formula	space group	case	functional	remark	ε_s	lab value
orthorhombic Al3GaC2O2	Fmm2	+1.6% strain along the [010] axis, no transverse cell relaxation	DFT (r2SCAN)	-	12.7	-
monoclinic NaNd2OsO6	P2_1/c	-	r2SCAN and HSE06	-	16.1	-
trigonal (NH4)6Sb4(SO4)3F12	P3	-	DFT-PBE	it relaxed far from the starting structure	10.2	static permittivity 7.6 (single crystal, along a, independent of temperature)
monoclinic NaLiMg2I6	Cm	-	DFT (r2SCAN)	-	7.4	-